| Compound | Space group | Case | Theory | Remark | Result |
|---|---|---|---|---|---|
| monoclinic barium bismuth oxide | C2/m, #12 | - | r2SCANh | - | calculated E_gap 0.9 eV |
| Zr5InPb3 | P63/mcm | - | DFT (r2SCAN) | - | mean Bader charge on zirconium atoms 1.08 e; mean Bader charge on indium atoms -1.00 e; mean Bader charge on lead atoms -1.46 e |
| amorphous Si2N2O | - | Pd on Si's site, mean over sites | hybrid DFT (HSE06) | this method missed its lab check in oxides; a learned potential made the glass | vertical trap level above the valence band edge for q = -1 → -2 3.07 eV; vertical defect level below Ec, charge state -1 to -2 1.62 eV; vertical trap level above the valence band edge for q = -2 → -1 1.39 eV; vertical defect level below Ec, charge state -2 to -1 3.39 eV |
| orthorhombic ThCo2GeC | Cmcm, #63 | - | DFT (r2SCAN) | - | ρλ product along the least favorable axis 35.9 ×10⁻¹⁶ Ω m² |
| orthorhombic ferrous telluride | Cmme, #67 | - | r2SCAN+rVV10 | - | average on-site IFC (Fe) 120 N/m; average on-site IFC (Te) 122 N/m |
| tetragonal Sr3Hg2 | P4/mbm, #127 | - | DFT (r2SCAN) | metallic, and in good metals electrons carry most of the heat | ratio of bulk to shear moduli (K/G) 3.19; speed of longitudinal sound waves 2.44 km/s; shear-wave speed cs 1.15 km/s; average sound speed v_avg 1.29 km/s; Debye temp. 116 K; κph,min 0.24 W/m·K |
| Mg3P2 | Ia-3 | Ni on Mg's site, in the growth that favours it most | r2SCAN with HSE06 band edges | further charges may be stable | charge-state +1 formation energy (EF at the VB maximum) 1.24 eV; charge-state 0 formation energy (EF at the VB maximum) 1.82 eV; charge-state -1 formation energy (EF at the VB maximum) 3.49 eV; charge-state -2 formation energy (EF at the VB maximum) 5.79 eV |
| hexagonal CsScTe2 | P63/mmc, #194 | - | HSEsol | - | elastic stiffness c13 20.84 GPa; elastic stiffness c33 67.34 GPa; elastic stiffness c44 21.81 GPa; polycrystalline Poisson's ratio ν (Hill average) 0.254; aggregate compressional wave velocity VP 3.393 km/s; transverse sound velocity vt of the polycrystalline aggregate 1.948 km/s |
| C16H40Br6Mg4O5 | I-4 | - | r2SCAN+rVV10 | - | elastic constant C16 0.3 GPa |
| tetragonal Ca4MgF10 | I4/m, #87 | electron transport | r2SCAN + spin-orbit coupling | - | thermoelectric power at 900 K and a carrier density of 1e+18 cm⁻³ -563 uV/K; thermoelectric power at 900 K and a carrier density of 1e+19 cm⁻³ -366 uV/K; thermoelectric power at 900 K and a carrier density of 1e+20 cm⁻³ -179 uV/K |
| cubic NiInCr4Se8 | F-43m, #216 | - | DFT (r2SCAN) | - | rms atomic displacement of nickel per Cartesian direction at 298 K 0.102 Å; rms atomic displacement of indium per Cartesian direction at 298 K 0.091 Å; rms atomic displacement of chromium per Cartesian direction at 298 K 0.085 Å; rms atomic displacement of selenium per Cartesian direction at 298 K 0.086 Å |
| SrSnO3 | R-3c | electrons | r2SCAN + spin-orbit coupling | - | max. power factor/τ (T = 300 K) 2.5 ×10¹⁰ W/(m K² s); max. power factor/τ (T = 600 K) 6.8 ×10¹⁰ W/(m K² s); max. power factor/τ (T = 900 K) 12 ×10¹⁰ W/(m K² s) |
| tetragonal K2CaMgAs2 | P-4m2, #115 | - | PET-OMat-S (machine-learned potential) | - | minimum optical phonon frequency ω_min at the Γ point (imaginary modes negative) 70.71 cm^-1; lattice thermal conductivity (κxx + κyy + κzz)/3 at 300 K 1.387 W/m·K; lattice thermal conductivity κ⊥ (normal to c) at 300 K 1.623 W/m·K; κL along the c axis at 300 K 0.915 W/m·K; κl,avg (300 K, no isotope scattering) 1.396 W/m·K |
| Sc2Ir2Ga3Al | Cm | - | DFT (r2SCAN) | - | zz component of the Al electric-field-gradient tensor in its principal axis system 2.28 ×10²¹ V/m²; aluminum electric field gradient (EFG) asymmetry parameter 0.20; size of the Al NMR quadrupolar coupling CQ 8.09 MHz; highest pure quadrupole resonance frequency of aluminum 2.41 MHz |
| triclinic Sr2Cu(HSeO3)2(SeO3)2 | P-1, #2 | - | DFT (r2SCAN) | - | CBM effective mass 11.00 m_e |
| Rb3As4OCl6F7 | P1 | (111) surface | DFT (r2SCAN) | may be polar | surface energy σ 0.2 J m⁻² |